DFT results

Q: What does DFT-r2SCAN give for Zr2(AsO4)2(SO4) [Cc]?
A: The electron occupation of the 3p subshell per sulfur atom is 1.2, the sulfur 3p band centre (filled states only, valence band top at zero) is -6.41 eV, the electron occupation of the 2p subshell per oxygen atom is 4.9 and the oxygen 2p band centre (filled states only, valence band top at zero) is -2.30 eV.

Q: What does DFT-r2SCAN give for Mg2Zr3Pd3 [P6_3/mcm]?
A: The superconducting gap parameter Δ is 1.4 meV, the relative spread of the superconducting gap is 54 %, the London magnetic penetration depth is 97 nm, the superconducting coherence length is 18 nm, the renormalized Sommerfeld coefficient γ0(1 + λep) is 44 mJ/(K² mol of formula units) and the sum of the spin-up and spin-down DOS at the Fermi energy is 1.16 per eV per atom.

Task: estimate the r2SCAN+U result for CaCo(AsO4)F [C2/c].
Answer: energy above the convex hull 0.0 meV/atom and D_calc 4.31 g/cm3

Q: What does DFT-r2SCAN give for SnB4S7 [Pmn21]?
A: The formation energy from the elements is -0.48 eV per atom.

Q: What does r2SCAN+rVV10 give for β-rhenium dioxide?
A: The magnetic moment is 0.00 μB/atom.

Q: What does DFT-r2SCAN give for SrAgScSe2S [Cmcm]?
A: The hole eff. mass (a direction) is 0.31 mₑ, the hole mass along the b-axis is 1.1 mₑ and the effective mass of holes in the c direction is 1.3 mₑ.

Q: What does r2SCAN with HSE06 band edges give for a vacant chlorine site in RbZn2(BO3)Cl2 [R32]?
A: The number of unpaired spins in charge state +1 is 0.00, the number of unpaired spins in charge state 0 is 1 and the number of unpaired spins in charge state -1 is 0.00.

Q: What does DFT-r2SCAN give for Ca2Cu2Ag [C2/c]?
A: The electron occupation of the 3d subshell per copper atom is 9.9, the mean energy of the filled copper 3d states measured from the Fermi level is -2.94 eV, the electron occupation of the 4d subshell per silver atom is 9.9 and the mean energy of the filled silver 4d states measured from the Fermi level is -5.10 eV.

Q: What does DFT-r2SCAN give for BaIrGe [P2_13]?
A: The unit-cell edge length a is 6.759 Å, the D_calc is 8.652 g/cm3, the nearest-neighbor distance averaged over all atoms is 2.634 Å and the minimum nearest-neighbour distance is 2.424 Å.

Q: What does DFT-r2SCAN give for Sc2Pd2Ge [C2/c]?
A: The elastic shear modulus is 41.5 GPa, the tensile modulus is 112 GPa, the Poisson's ratio is 0.35, the D_calc is 7.07 g/cm3, the hydrostatic bulk modulus is 121 GPa and the AU is 0.88.

Q: What does DFT-r2SCAN give for magnesium indium sulfide [Pnma]?
A: The energy above the convex hull is 27 meV/atom, the crystal binding energy relative to isolated atoms is 3.64 eV per atom and the D_calc is 4.02 g/cm3.
Measurements on MgIn2S4 (spinel, Fd-3m) find a density of 4.132 g/cm³ (X-ray density).

Task: estimate the DFT-r2SCAN result for Co4MnSe8 [F-43m] (T = 600 K).
Answer: frequency below which phonons contribute 50% of κL 42 1/cm and frequency below which phonons contribute 90% of κL 90 1/cm

Task: estimate the DFT-r2SCAN result for WNiB2 [Pnma].
Answer: formation energy from the elements -0.34 eV per atom

Q: What does DFT-PBEsol give for SrAl2TiO6 [R32] (lattice fixed to that of SrAl2ZrO6)?
A: The average electron effective mass is 1.39 mₑ.

Task: estimate the DFT-r2SCAN result for Fe4Rh [I4/mmm].
Answer: Drude plasma frequency 5.65 eV, rms Fermi velocity ⟨v_F²⟩^(1/2) 6.30 ×10⁵ m/s, figure of merit ρ0λ 11.8 ×10⁻¹⁶ Ω m², minimum unscreened plasma frequency 5.57 eV, maximum plasma frequency 5.81 eV and resistivity scaling figure of merit ρλ for the best axis 10.9 ×10⁻¹⁶ Ω m²

Task: estimate the r2SCAN+U shifted to the HSE06 gap result for Cs3UBr2Cl6 [C2/m].
Answer: long-wavelength index of refraction 1.73, electronic dielectric constant 3.01, refractive index at 589 nm 2.02, Δn (long-wavelength limit) 0.103, Δn at 589 nm 0.299 and photon energy hν at the 1 per micron onset of direct absorption 2.04 eV

Q: What does DFT-PBEsol give for Hf2Nb3Pt [R-3m]?
A: The minimum optical phonon frequency ω_min at the Γ point (imaginary modes negative) is 85.76 1/cm.

Q: What does r2SCAN+rVV10 give for Rb2AgVS4 [Fddd]?
A: The average net Bader charge per Rb atom is 0.83 e, the average net Bader charge per Ag atom is 0.36 e, the average net Bader charge per V atom is 1.58 e and the average net Bader charge per S atom is -0.90 e.

Task: estimate the r2SCAN+rVV10 result for amorphous Ta–Nb–Si–O (18.5 at.% Ta, 7.8 at.% Nb, 2.6 at.% Si and 71.1 at.% O) (remark: a learned potential made the glass).
Answer: material density 6.265 g/cm3, tensile modulus 86.640 GPa, mean cationic coordination number ⟨CN⟩ 5.465, average bond length 1.929 Å and formation energy per atom (E_form) -2.963 eV per atom

Task: estimate the DFT-r2SCAN result for sulvanite-type copper vanadium selenide.
Answer: D_calc 5.33 g/cm3, ΔE vs. competing phases -124 meV/atom and crystal binding energy relative to isolated atoms 3.89 eV per atom

Task: estimate the DFT-r2SCAN result for LuPtSn [P-62m].
Answer: calculated VBM–CBM gap 0.00 eV

Q: What does r2SCAN+rVV10 shifted to the HSE06 gap give for Au3TaSe4 [P-43m]?
A: The α at 589 nm (direct transitions only) is 4.8 per μm and the photovoltaic efficiency limit of a 0.5 μm film from direct optical transitions is 17.9 %.

Task: estimate the r2SCAN+DMFT at 600 K with no U on the anions, paramagnetic, at long wavelengths result for Co2AlRh3Se2S6 [R-3m] (double counting: following, bands: r2scan, kelvin: 600, wavelength: 633).
Answer: long-wavelength refractive index from DMFT 3.69

Task: estimate the r2SCAN + spin-orbit coupling result for BaSrZnAs2 [Cmc2_1] (remark: The undoped crystal's own electrons and holes change the coefficient by 10 μV/K or more up to 10¹⁸ per cm³ at 900 K, and the second set's often at heavier doping and lower temperature too. Those values hang on the gap, and on giving electrons and holes the same relaxation time. r2SCAN usually makes a gap too narrow. HSE06 gives these bands a gap of 1.08 eV).
Answer: relaxation-time-normalized electrical conductivity of the undoped crystal at 600 K 0.0013 ×10¹⁸ per Ω m s and relaxation-time-normalized electrical conductivity of the undoped crystal at 900 K 0.037 ×10¹⁸ per Ω m s